Task: estimate the r2SCAN meta-GGA result for YNi2B2 (C2/c, no. 15).
Answer: cell volume V (20 atoms) 240.4 Å³

Q: What does r2SCAN+D4 give for ZrIBr (R3m, no. 160)?
A: The cell volume V (hexagonal axes) is 255.8 Å³, the number of atoms in the cell is 9 and the volume per atom is 28.42 Å³.

Task: estimate the r2SCAN meta-GGA result for KAcMnWO6 (R3).
Answer: cell volume V (hexagonal axes) 395.7 Å³ and number of formula units Z 3

Task: estimate the r2SCAN meta-GGA result for CuBeSi3 (R3m).
Answer: cell volume V (hexagonal axes, Z = 18) 1408 Å³ and volume per atom 15.65 Å³

Task: estimate the r2SCAN meta-GGA result for TcAu2Tl5 (P321).
Answer: cell volume V 1882 Å³, number of formula units Z 9 and volume per atom 26.14 Å³

Q: What does PET-OMAD-S+D3(BJ) (machine-learned potential) give for SeOF2 (Pca21, no. 29)?
A: The cell volume V (16 atoms) is 244.4 Å³.

Task: estimate the PBE+D3(BJ) result for zinc blende GaP.
Answer: cell volume V 164.3 Å³ and number of formula units Z 4

Q: What does r2SCAN+U give for Na3Ni2RuO6 (Fddd, no. 70)?
A: The cell volume V is 997.4 Å³, the number of atoms in the cell is 96 and the volume per atom is 10.39 Å³.

Task: estimate the LDA+SOC result for AlBN2 (C2/m, no. 12).
Answer: cell volume V 164.8 Å³ and number of atoms in the cell 16

Q: What does r2SCAN meta-GGA give for Zr2PtAl3 (Cmmm)?
A: The cell volume V is 211.0 Å³ and the number of formula units Z is 2.

Task: estimate the r2SCAN meta-GGA result for Mg3Y4Ag (P4/mmm, no. 123).
Answer: cell volume V (Z = 1) 212.7 Å³

Task: estimate the r2SCAN meta-GGA result for rock salt LiCl.
Answer: cell volume V (Z = 4) 132.0 Å³

Q: What does r2SCAN+rVV10 give for K2LiCuCl6 (P21/c, no. 14)?
A: The cell volume V (20 atoms) is 468.8 Å³.

Q: What does r2SCAN+rVV10 give for RuIrSe4 (Pmn21)?
A: The cell volume V is 907.2 Å³ and the number of atoms in the cell is 48.

Task: estimate the DFT-LDA result for orthorhombic CsPbBr3.
Answer: cell volume V (20 atoms) 684.3 Å³

Task: estimate the PET-OMat-S (machine-learned potential) result for CdO (P63mc, no. 186).
Answer: cell volume V 341.9 Å³, number of formula units Z 10 and volume per atom 17.09 Å³

Q: What does r2SCAN meta-GGA give for LiDyTi2O6 (R3, no. 146)?
A: The cell volume V (hexagonal axes) is 326.7 Å³ and the number of atoms in the cell is 30.

Q: What does DFT (PBEsol) give for Ni3PdSi4 (Pm, no. 6)?
A: The cell volume V (Z = 1) is 100.2 Å³ and the volume per atom is 12.53 Å³.

Q: What does DFT-LDA give for In3GaP4 (P-43m, no. 215)?
A: The cell volume V is 187.3 Å³, the number of atoms in the cell is 8 and the volume per atom is 23.42 Å³.

Task: estimate the r2SCAN meta-GGA result for Ti3AlB3Sb (P-6m2, no. 187).
Answer: cell volume V (16 atoms) 221.3 Å³

Q: What does DFT (PBE) give for RuCoNiSi6 (P3m1, no. 156)?
A: The cell volume V (Z = 1) is 123.9 Å³ and the volume per atom is 13.76 Å³.

Q: What does HSE06 hybrid DFT give for Rb3Na3Cd6AsP5 (P31m, no. 157)?
A: The cell volume V is 477.5 Å³, the number of formula units Z is 1 and the volume per atom is 26.53 Å³.

Task: estimate the MACE-MPA-0 (machine-learned potential) result for Hf2AlC MAX phase (P63/mmc).
Answer: cell volume V (Z = 2) 132.6 Å³

Task: estimate the r2SCAN meta-GGA result for hcp Os.
Answer: cell volume V 28.02 Å³ and number of atoms in the cell 2

Q: What does r2SCAN meta-GGA give for Rb2NbO3(OH) (P1, no. 1)?
A: The cell volume V (Z = 1) is 125.9 Å³ and the volume per atom is 15.74 Å³.

Q: What does DFT-LDA give for Y4AgZn (P4/mmm)?
A: The cell volume V is 146.8 Å³, the number of atoms in the cell is 6 and the volume per atom is 24.46 Å³.

Q: What does DFT (PBEsol) give for MoTi2SiC4 (P3m1, no. 156)?
A: The cell volume V is 97.03 Å³ and the number of formula units Z is 1.

Task: estimate the MACE-MPA-0+D3(BJ) (machine-learned potential) result for AlSbSiSe (P3m1, no. 156).
Answer: cell volume V 107.1 Å³, number of atoms in the cell 4 and volume per atom 26.76 Å³

Q: What does DFT (PBEsol) give for LiSr2AgO4 (P4/mmm)?
A: The cell volume V (Z = 1) is 109.2 Å³.

Task: estimate the r2SCAN meta-GGA result for Mg2AgGaSe3S (Cm, no. 8).
Answer: cell volume V (Z = 2) 393.6 Å³

Q: What does r2SCAN+U give for Cs2Cu3PdF12 (R-3m, no. 166)?
A: The cell volume V (hexagonal axes) is 860.8 Å³ and the number of formula units Z is 3.

Task: estimate the r2SCAN meta-GGA result for Pd8Au2S (P-1, no. 2).
Answer: cell volume V (11 atoms) 172.7 Å³